First-principles data

triclinic Ba₂UOsO₈ (#2)
functional: DFT-r2SCAN
formation energy from the elements: -2.6 eV/atom

rhombohedral Mg₂Ir₃Sn (#166)
functional: DFT-r2SCAN
formation energy from the elements: -0.2 eV/atom

monoclinic Rb₂Cu₃F₈ (#12)
functional: DFT-r2SCAN
formation energy from the elements: -2.2 eV/atom

monoclinic La₂W₃O₁₂ (lanthanum(III) tungstate) (#15)
functional: DFT-r2SCAN
formation energy from the elements: -2.9 eV/atom
lab value: formation enthalpy -4540 kJ/mol

cubic Pu₆In₂C (#225)
functional: DFT-r2SCAN
formation energy from the elements: -0.4 eV/atom

orthorhombic La₂ScIn₂ (#71)
functional: DFT-r2SCAN
formation energy from the elements: -0.5 eV/atom

cubic Cu₃MoO₆ (#205)
functional: DFT-r2SCAN
formation energy from the elements: -1.3 eV/atom

ZnMnGe (P4/nmm)
functional: PET-OMat-S (machine-learned potential)
remark: not the ground state
formation energy from the elements: -0.1 eV/atom

hexagonal InSn (#194)
functional: DFT-r2SCAN
formation energy from the elements: 0.1 eV/atom

cubic LuBiS₃ (#198)
functional: r2SCAN+rVV10
formation energy from the elements: -1.3 eV/atom

tetragonal HfZnAl₂ (#123)
functional: PET-OMat-S (machine-learned potential)
formation energy from the elements: -0.4 eV/atom

orthorhombic Ag₁₂Sn₃Au (#42)
functional: DFT-PBEsol
formation energy from the elements: 0.0 eV/atom

tetragonal Ca₈Bi₅S (#82)
functional: r2SCAN+rVV10
formation energy from the elements: -1.2 eV/atom

rhombohedral Y₂Sc₃N₅ (#160)
functional: optPBE-vdW
formation energy from the elements: -1.7 eV/atom

Fe5CoPd6 (Immm)
functional: DFT-PBEsol
formation energy from the elements: 0.0 eV/atom

rhombohedral Gd₃YIr₆Ga₂ (#160)
functional: DFT-r2SCAN
formation energy from the elements: -0.9 eV/atom

rhombohedral SiP (silicon phosphide) (#160)
functional: r2SCAN+rVV10
formation energy from the elements: -0.2 eV/atom
lab value: SiP (Cmc21): formation enthalpy -62 kJ/mol, or -0.321 eV/atom (298 K, relative to white phosphorus)

monoclinic Mg₂Cd₅FeSn₄O₁₆ (#3)
functional: r2SCAN+U
formation energy from the elements: -1.9 eV/atom

dolomite calcium magnesium carbonate (#148)
functional: revPBE
formation energy from the elements: -2.0 eV/atom
lab value: formation enthalpy -2326.3 kJ/mol (298.15 K)

orthorhombic ZrAg₅ (#65)
functional: DFT-HSE06
formation energy from the elements: 0.1 eV/atom

orthorhombic Hf₃Sn (#63)
functional: DFT-HSE06
remark: doubtful: it includes the strain energy of another functional's geometry
formation energy from the elements: -0.3 eV/atom

orthorhombic Ir₂InB (#63)
functional: DFT-PBEsol
formation energy from the elements: -0.2 eV/atom

tetragonal ScTi₄Mg₅ (#123)
functional: DFT-PBEsol
formation energy from the elements: 0.2 eV/atom

orthorhombic BaVOF₄ (#29)
functional: r2SCAN+U
formation energy from the elements: -3.5 eV/atom